Simulation summary

| Compound | Symmetry | Method | Result |
|---|---|---|---|
| Li4Si2H | C2/m, #12 | r²SCAN | volume of the unit cell 365.4 Å³; number of atoms in the cell 28 |
| BaAu2Bi2 | Cmmm | GGA-PBE | volume of the unit cell (20 atoms) 589.0 Å³; volume per atom 29.45 Å³ |